- FeSmGe2O7 in P21/c: r2SCAN+U distance between the nearest germanium and oxygen atoms 1.71 Å, distance between the nearest iron and oxygen atoms 1.91 Å, distance between the nearest samarium and oxygen atoms 2.33 Å
- RuMgLaRaO6 in I-4: r²SCAN La 5d orbital occupancy per atom 1.1, lanthanum 5d band centre (filled states only, valence band top at zero) -3.11 eV, La 4f orbital occupancy per atom 0.2, lanthanum 4f band centre (filled states only, valence band top at zero) -2.24 eV, Ru 4d orbital occupancy per atom 5.6, ruthenium 4d band centre (filled states only, valence band top at zero) -4.11 eV
- Zn2SnCaO4 in P2/m: GGA-PBEsol E_form -1.6 eV/atom
- In2MnCuTe4 in I-42m: r2SCAN + SOC MAE density -0.045 MJ/m³, MCA energy -0.072 meV per magnetic atom, spin contribution to the magnetization 0.19 T